Calculated properties

MnFeScO₄ (P4̄m2, tetragonal) was studied in r²SCAN, where its conventional cell volume equals 318.6 Å³ and its number of formula units Z equals 4. ScIrGa₂ (P2₁/m, monoclinic) was studied in r²SCAN, where its conventional cell volume (Z = 2) equals 133.7 Å³. Li4BaAs2 (R-3m) was studied in r²SCAN, where its conventional cell volume (hexagonal axes) equals 431.5 Å³, its number of formula units Z equals 3 and its volume per atom equals 20.55 Å³. Within r²SCAN, Rh4Pd2Be5 (Cmmm) is found to have a conventional cell volume (22 atoms) of 250.6 Å³. Within GGA-PBEsol, WMoIrAl (Pmmm, orthorhombic) is found to have a conventional cell volume (Z = 1) of 58.62 Å³ and a volume per atom of 14.66 Å³. CuScSe₂ (R3m, rhombohedral) was studied in r²SCAN, where its conventional cell volume (hexagonal axes, Z = 3) equals 256.0 Å³ and its volume per atom equals 21.33 Å³. TiAgAl₂ (Fm3̄m, cubic) was studied in r²SCAN, where its conventional cell volume (16 atoms) equals 257.2 Å³. Within r2SCAN+U, InVO₂ (C2/m, monoclinic) is found to have a conventional cell volume (Z = 2) of 103.9 Å³. marcasite FeTe₂ was studied in BEEF-vdW, where its conventional cell volume (6 atoms) equals 130.4 Å³ and its volume per atom equals 21.73 Å³. Within HSE06+D3, GaTe₂O₄F₃ (C2/c, monoclinic) is found to have a conventional cell volume of 584.4 Å³, a number of atoms in the cell of 40 and a volume per atom of 14.61 Å³. Mg2Ni3Si2 (Pmma) was studied in r²SCAN, where its conventional cell volume (14 atoms) equals 197.5 Å³. CuSbSe2 (Immm) was studied in PBE+D3(BJ), where its conventional cell volume equals 428.9 Å³ and its number of formula units Z equals 4. Within TPSS, AuB (I4/mmm, tetragonal) is found to have a conventional cell volume (Z = 4) of 115.4 Å³ and a volume per atom of 14.43 Å³. Within MACE-MPA-0 (machine-learned potential), PtCu₂Al (I4̄m2, tetragonal) is found to have a conventional cell volume of 106.5 Å³ and a number of atoms in the cell of 8. NSO₃F₃ (R3, rhombohedral) was studied in r2SCAN+D4, where its conventional cell volume (hexagonal axes) equals 336.5 Å³ and its number of atoms in the cell equals 24. Within r²SCAN, W₂CoRuCu₃Ni (C2/m, monoclinic) is found to have a conventional cell volume (16 atoms) of 203.0 Å³ and a volume per atom of 12.69 Å³. Nb₃Ru₂Mo₄ (P3̄m1, trigonal) was studied in HSE06, where its conventional cell volume equals 140.5 Å³, its number of atoms in the cell equals 9 and its volume per atom equals 15.61 Å³. MoSbO₄ (Pna2₁, orthorhombic) was studied in r2SCAN+U, where its conventional cell volume (Z = 4) equals 324.2 Å³. Within GGA-PBEsol, AlGaSb₂ (P3m1, trigonal) is found to have a conventional cell volume of 115.8 Å³, a number of atoms in the cell of 4 and a volume per atom of 28.96 Å³. YBi3Mo4N12 (C2) was studied in GGA-PBEsol, where its conventional cell volume equals 616.6 Å³ and its number of atoms in the cell equals 40. Within r2SCAN+U, MnFeP₄O₁₂ (C2/c, monoclinic) is found to have a conventional cell volume (72 atoms) of 892.1 Å³ and a volume per atom of 12.39 Å³. Pd(BF₄)F₃ (P2/c, monoclinic) was studied in r²SCAN, where its conventional cell volume equals 252.9 Å³ and its number of atoms in the cell equals 18. Within r2SCAN+rVV10, LaMnO₃ (Pnma, orthorhombic) is found to have a conventional cell volume of 237.8 Å³ and a number of atoms in the cell of 20. Within r²SCAN, Hf₃Ga₃C₅ (P6₃/mmc, hexagonal) is found to have a conventional cell volume of 269.7 Å³, a number of formula units Z of 2 and a volume per atom of 12.26 Å³. Mg₂CdZnTeSe₃ (Pmm2, orthorhombic) was studied in LDA, where its conventional cell volume equals 214.6 Å³ and its number of atoms in the cell equals 8. Within PET-OMAD-S (machine-learned potential), Ga₅P₃As₂ (Imm2, orthorhombic) is found to have a conventional cell volume of 421.9 Å³, a number of formula units Z of 2 and a volume per atom of 21.09 Å³. Within r²SCAN, K₂CuAuBr₆ (P2₁/c, monoclinic) is found to have a conventional cell volume of 614.8 Å³, a number of atoms in the cell of 20 and a volume per atom of 30.74 Å³. Within GGA-PBE, YSc2InN4 (Cccm) is found to have a conventional cell volume (Z = 4) of 410.4 Å³. Within GGA-PBE, zinc-blende GaP (F4̄3m, cubic) is found to have a conventional cell volume of 167.1 Å³ and a number of formula units Z of 4. Within GGA-PBE, BaCo2As2 (I4/mmm) is found to have a conventional cell volume of 203.3 Å³ and a number of formula units Z of 2. Within MACE-MPA-0 (machine-learned potential), TaTi2O6 (P-31c) is found to have a conventional cell volume (Z = 2) of 198.1 Å³ and a volume per atom of 11.01 Å³. calcite-type GaBO₃ (R3̄c, rhombohedral) was studied in r²SCAN, where its conventional cell volume (hexagonal axes, 30 atoms) equals 258.4 Å³.